Calculated properties

| Compound | Space group | Case | Theory | Remark | Result |
|---|---|---|---|---|---|
| Y₃AlO₆ | Cmc2₁, #36 | O vacancy defect, Wyckoff site 8b, x = 0.16, y = 0.02, z = 0.27 | r2SCAN with HSE06 band edges | - | zero-phonon line for hole capture in charge state +1 3.36 eV; average phonon energy for hole capture in charge state +1 48 meV; PL peak position for radiative hole capture by the +1 charge state 2.23 eV |
| M-Nb₂O₅(110) slab | - | terminated by 4 O over 3 O | r²SCAN | - | directionally averaged tensile surface stress 3.5 N/m |
| Na₂PbF₄ | Fd3̄m, #227 | - | r2SCAN shifted to the HSE06 gap + spin-orbit coupling | - | direct-transition absorption onset at α = 10 × 10⁴ cm⁻¹ 5.09 eV; absorption coefficient at 589 nm from direct transitions 0.00 per μm; ideal solar cell efficiency η (thickness L = 0.5 μm, direct absorption) 0.0 % |
| Mg2Mn2SeTe3 | P-4m2 | - | PET-OMat-S (machine-learned potential) | not the ground state | frequency of the lowest Γ-point optical mode (negative values denote imaginary frequencies) 39.14 cm-1 |
| orthorhombic perovskite YInO₃ | - | - | r²SCAN | - | highest polar LO phonon frequency 663 cm-1 |
| CaPS₃ | R3̄, #148 | - | rVV10 | - | calculated max. energy gap near EF 2.601 eV; calculated energy of the lowest unoccupied state relative to the highest occupied state 2.601 eV |
| Na₆OTe₂ | P3̄m1, #164 | - | r²SCAN | - | in-plane electron effective mass m*ab 0.24 m_e; me*[001] 0.27 m_e |
| MgTi₈O₁₆ | P1, #1 | - | HSE06 | - | highest Ti on-site moment magnitude within atom-centered spheres 0.63 μ_B |
| SrErInBr6 | P-31c | - | r2SCAN+rVV10 | - | n-type DOS effective mass 2.5 m_e; effective density of states in the conduction band at 300 K 9.9e+19 cm^-3; energy offset of the second conduction band from the first 0.07 eV; hole effective mass 0.76 m_e; hole DOS effective mass 0.72 m_e; VB effective density of states at 300 K 1.5e+19 cm^-3 |
| CdZnSe2 | P3m1 | Li on Zn's site | HSE06 | - | (0/−) thermodynamic transition level above the valence band edge 0.11 eV; (0/−) thermodynamic transition level below the conduction band edge 1.65 eV |
| Fr₂PdS₂ | Immm, #71 | - | r2SCAN+rVV10 | - | b-axis hole effective mass 0.93 m_e; a-axis hole mass mh,a 1.1 m_e; hole mass parallel to the c-axis 1.3 m_e |
| MgHfN₂ | Pnma, #62 | - | HSE06 | - | calculated bandgap 2.64 eV |
| Ag₇S₂F₂ | C2/m, #12 | - | r²SCAN | - | 400–700 nm absorption cross section per volume of a sphere in water in the small-particle limit 10 μm²/μm³; 700–1350 nm absorption cross section per volume of a sphere in water in the small-particle limit 8.0 μm²/μm³ |
| MnNiRuGe | F4̄3m, #216 | - | r²SCAN | - | ε1 at 633 nm 9.1; imaginary relative permittivity (2nk) at 633 nm 21 |
| CoCu₂ | Cmcm, #63 | - | r²SCAN | - | mean Bader effective charge QB of Co 0.06 e; mean Bader effective charge QB of Cu -0.03 e |
| Mg3Hf3NiPd5 | Cmm2 | at 16 GPa | HSE12s | - | calculated bandgap 0.00 eV |
| Ge₃Te₂Se | Cmc2₁, #36 | - | r2SCAN+rVV10 | - | mass density 5.47 g/cm3; cohesive energy (E_coh) 3.36 eV/atom; DOS at EF 0.08 per eV per atom |
| crystalline Tc₃Al–a-HfO₂ interface | - | - | r2SCAN with HSE06 band edges | a learned potential made the glass; doubtful | p-type SBH 3.705 eV |
| RbNaLiSb | R3m | - | r2SCAN+rVV10 | - | nearest-neighbour Li–Sb distance 2.91 Å; nearest-neighbour Na–Li distance 3.08 Å; nearest-neighbour Rb–Na distance 3.50 Å |
| ZnGaAlTe₂Se₂ | P1, #1 | free holes | r2SCAN + spin-orbit coupling | - | thermopower S with 1e+18 carriers/cm³ at 900 K 661 uV/K; thermopower S with 1e+19 carriers/cm³ at 900 K 464 uV/K; thermopower S with 1e+20 carriers/cm³ at 900 K 276 uV/K; thermopower S with 1e+21 carriers/cm³ at 900 K 128 uV/K |
| NiAl₃SiN₅ | R3m, #160 | - | r²SCAN | - | enthalpy of formation -1.07 eV/atom |
| Y₂RuO₆ | P2₁/c, #14 | - | r²SCAN | - | mean Ru spin magnetic moment including the spin polarization it induces 2 μ_B |
| AgPaSe₃ | C2/m, #12 | - | r2SCAN+rVV10 | - | electron occupation of the 4d subshell per silver atom 9.8; occupied Ag 4d band center relative to the valence band maximum -3.56 eV; electron occupation of the 6d subshell per protactinium atom 2.8; electron occupation of the 5f subshell per protactinium atom 1.7; occupied Pa 5f band center relative to the valence band maximum -1.33 eV; electron occupation of the 4p subshell per selenium atom 4.4 |
| TiPdGe(112̄0) slab | P6₃mc, #186 | film 8.4 angstroms in thickness | HSE06 | doubtful: the average over energy may be far from the value at the Fermi level itself, and can even change the other way | mean density of states in a window of roughly ±0.2 eV centred on EF 0.312 states/eV per atom |